Ag2Ba2NiO2Se2(103) in I4/mmm, top layer a half layer of OSe2, then BaAg | r2SCAN | surface energy γ 0.70 J/m2
potassium sodium silver chloride K2NaAgCl4 in Imma | r2SCAN+rVV10 | hole mass along the b-axis 1.8 m_0 | hole effective mass along the a axis 6.0 m_0 | m*h,∥c 39 m_0
A15 Nb3Si in Pm-3n, +2.4% strain applied along the [001] axis | r2SCAN | D_calc 7.630 g cm⁻³ | mean nearest-neighbour distance 2.595 angstrom | shortest Si–X distance (X in the first shell) 2.843 angstrom | longest Si–neighbour distance in the first coordination sphere 2.885 angstrom | average lateral strain -0.706 % [experiment: unstrained Nb3Si (hexagonal): density 7.8 g/cm³]
Cu2V2O7 in Fdd2 | r2SCAN | modulus of rigidity (G) 30 GPa | modulus of elasticity in tension 81 GPa
MoTeS/ZrSe2 vdW heterojunction | r2SCAN+rVV10 with HSE06 band edges (remark: this method failed a lab check: barrier for holes) | valence band offset ΔEv (positive if lower in MoTeS) 0.241 eV
cesium magnesium hydride Cs2MgH4 in I4/mmm | r2SCAN shifted to the HSE06 gap | direct absorption edge (α = 1 μm⁻¹) 4.26 eV | calculated absorption edge offset above Eg 0.27 eV | direct absorption edge (α = 10 μm⁻¹) 4.83 eV | direct contribution to the absorption coefficient at 589 nm 0.00 per μm | ideal solar cell efficiency for a 0.5 μm thick absorber with direct absorption only 0.0 %
Y-Pd compound Y2Pd in I4/mmm | r2SCAN | N_4d(EF) of Y in states/(eV·Y atom) 0.70 | N_4d(EF) of Pd in states/(eV·Pd atom) 0.15
AsNp2Se in P4/mmm | r2SCAN | cell volume per atom 26.1 Å^3/atom
CdInPS(11-20) in R3m, 6.2 Å thick layer | HSE03 | calculated lowest direct band-gap energy E_dir 2.018 eV
Hf-Ta-Co compound Hf3Ta2Co2 in C2/m, pressure: 8 GPa | r2SCAN | longest Hf–neighbour distance in the first coordination sphere 3.252 angstrom | ΔV/V0 -4.449 %
zirconium platinum phosphide Zr6Pt2P in P-62m | r2SCAN | unscreened plasma energy of the conduction electrons 2.25 eV | minimum principal-axis bare plasma energy ħω_p,min 1.79 eV | first (lowest) plasmon energy 7.26 eV | plasmonic quality factor −ε1/ε2 at 633 nm 0.36 | solar absorptance αs (opaque) 39 % | VLT (10 nm film) 27 %
lanthanum copper platinum oxide La2CuPtO6 in C2/m | r2SCAN+U | La-site Vzz 11.4 ×10²¹ V/m² | (Vxx − Vyy)/Vzz at the La site 0.95 | magnitude of the La quadrupole coupling constant 56.9 MHz | highest ν_NQR(La) 11.0 MHz | Cu-site Vzz -18.3 ×10²¹ V/m² | (Vxx − Vyy)/Vzz at the Cu site 0.06